Calculated properties

CuYBaTeS2 (Cmcm, no. 63) / r2SCAN+rVV10 / average electron effective mass: 0.68 mₑ
LaHPo (P-6m2, no. 187) / r2SCAN / average electron effective mass: 0.32 mₑ
Ga2Li2S3Te (C2, no. 5) / PBEsol / average electron effective mass: 0.32 mₑ
C14H4S12 (P-1, no. 2) / rVV10 / average electron effective mass: 2.46 mₑ
InAgBaSe3 (P2_1/m, no. 11) / r2SCAN+rVV10 / average electron effective mass: 0.19 mₑ
6H-Ta2Ba4O9 (P6_3/m, no. 176) / r2SCAN / average electron effective mass: 1.00 mₑ
KNa2H3F6 (C2/m) / HLE17 / average electron effective mass: 0.69 mₑ
columbite Nb2FeO6 / r2SCAN+U / average electron effective mass: 6.10 mₑ